- Co₂Ba₄Se₄I₅ (I4/m): r2SCAN+rVV10 unit-cell volume (Z = 2) 1012 Å³
- Zn₂Cd₂MgO₅ (I4̄m2): MACE-MPA-0 (machine-learned potential) unit cell volume 281.1 Å³, number of formula units Z 2
- AlHg₂NaF₈ (C2/m): r2SCAN cell volume 335.0 Å³, number of atoms in the cell 24
- AlInPSb (P3m1): r2SCAN cell volume V (4 atoms) 110.0 Å³
- CrBa₂O₄ (Pnma): r2SCAN unit cell volume (Z = 4) 473.5 Å³
- Cr₂Ti₃ (R3̄m): LAK unit cell volume (hexagonal axes) 228.0 Å³, number of atoms in the cell 15
- Sn₂W₂S₆TeSe (P3m1): rVV10 unit cell volume (12 atoms) 272.6 Å³, volume per atom 22.72 Å³
- TaLiOCl₄ (C2/c): r2SCAN+rVV10 cell volume (Z = 4) 580.2 Å³
- ZrRhSbSe₅ (Pnma): r2SCAN+rVV10 volume of the unit cell (32 atoms) 787.8 Å³, volume per atom 24.62 Å³
- HfPtSe3Te (Pm): r2SCAN+D3(BJ) cell volume V 144.9 Å³, number of formula units Z 1, volume per atom 24.15 Å³
- LaWN3 (Pna21): r2SCAN+rVV10 cell volume (20 atoms) 256.6 Å³
- Hg₂₇S₂₆Cl (F4̄3m): HSEsol volume of the conventional unit cell 5473 Å³, number of atoms in the cell 216, volume per atom 25.34 Å³
- SnCs₂Ge₃O₉ (P6₃/m): r2SCAN volume of the unit cell 487.2 Å³, number of atoms in the cell 30
- PdNiO₄ (P2₁/c): r2SCAN+rVV10 cell volume 112.6 Å³, number of atoms in the cell 12
- AlVC₂ (P3m1): optB88-vdW unit cell volume (Z = 1) 44.21 Å³, volume per atom 11.05 Å³
- KCrF3 (Pm-3m): PBEsol unit cell volume (Z = 1) 70.10 Å³